Simulation summary

As3Mg2PSn2 [C2, #5] by r²SCAN+rVV10 -> highest principal lattice thermal conductivity (LTC) at 300 K from an r2SCAN phonon BTE calculation 13.24 W m⁻¹ K⁻¹
MgCdSb4 [F222], temperature: 300 by r²SCAN+rVV10 -> highest principal lattice thermal conductivity (LTC) at 300 K from an r2SCAN phonon BTE calculation 2.93 W m⁻¹ K⁻¹, κL (avg., isotopically pure, 300 K, r2SCAN-BTE) 2.36 W m⁻¹ K⁻¹, four-phonon contribution to the total scattering rate of heat-carrying phonons at 300 K (BTE, r2SCAN) 14.0 %, MFP below which phonons contribute 50% of κ_lat at 300 K (r²SCAN, BTE) 46.0 nm, κ_lat along the a axis at 300 K from the phonon Boltzmann equation in r2SCAN 2.43 W m⁻¹ K⁻¹, phonon thermal conductivity along b at 300 K from r²SCAN Boltzmann transport calculations 1.67 W m⁻¹ K⁻¹
Bi3Te6Y [R-3m, #166], temperature: 300 by r²SCAN+rVV10 -> highest principal lattice thermal conductivity (LTC) at 300 K from an r2SCAN phonon BTE calculation 1.95 W m⁻¹ K⁻¹, κL (avg., isotopically pure, 300 K, r2SCAN-BTE) 1.53 W m⁻¹ K⁻¹, four-phonon contribution to the total scattering rate of heat-carrying phonons at 300 K (BTE, r2SCAN) 6.9 %, MFP below which phonons contribute 50% of κ_lat at 300 K (r²SCAN, BTE) 58.1 nm, κ_lat along the a axis at 300 K from the phonon Boltzmann equation in r2SCAN 1.95 W m⁻¹ K⁻¹, phonon thermal conductivity along b at 300 K from r²SCAN Boltzmann transport calculations 1.95 W m⁻¹ K⁻¹
S2TeY2 [Immm, #71], temperature: 300 by r²SCAN+rVV10 -> highest principal lattice thermal conductivity (LTC) at 300 K from an r2SCAN phonon BTE calculation 5.57 W m⁻¹ K⁻¹, κL (avg., isotopically pure, 300 K, r2SCAN-BTE) 4.84 W m⁻¹ K⁻¹, relative weight of four-phonon processes in the scattering of heat-conducting phonons at 300 K from r2SCAN with van der Waals interactions 25 %, MFP below which phonons contribute 50% of κ_lat at 300 K (r²SCAN, BTE) 22.6 nm, κ_lat along the a axis at 300 K from the phonon Boltzmann equation in r2SCAN 5.33 W m⁻¹ K⁻¹, phonon thermal conductivity along b at 300 K from r²SCAN Boltzmann transport calculations 5.57 W m⁻¹ K⁻¹